Calculated properties

## Ag2Y2SeS3 in Cm, #8
DFT (r2SCAN) results
B/G: 2.17
longitudinal sound velocity vL: 4.58 km/s
shear sound velocity: 2.45 km/s
average elastic wave velocity vm: 2.73 km/s
θD: 288 K
minimum phonon thermal conductivity: 0.66 W/m·K

## HfPt6Ag in P4/mmm
DFT (r2SCAN) results
remark: metallic, and in good metals electrons carry most of the heat
B/G: 2.91
longitudinal sound velocity vL: 4.20 km/s
shear sound velocity: 2.04 km/s
average elastic wave velocity vm: 2.29 km/s
θD: 271 K
minimum phonon thermal conductivity: 0.73 W/m·K

## YLaCa in P4/nmm, #129
DFT (r2SCAN) results
remark: metallic, and in good metals electrons carry most of the heat
B/G: 1.59
longitudinal sound velocity vL: 3.43 km/s
shear sound velocity: 2.01 km/s
average elastic wave velocity vm: 2.23 km/s
θD: 197 K
minimum phonon thermal conductivity: 0.36 W/m·K

## GaBa2Sb2 in Ibam, #72
r2SCAN+rVV10 results
remark: metallic, and in good metals electrons carry most of the heat
B/G: 2.16
longitudinal sound velocity vL: 3.23 km/s
shear sound velocity: 1.73 km/s
average elastic wave velocity vm: 1.93 km/s
θD: 174 K
minimum phonon thermal conductivity: 0.34 W/m·K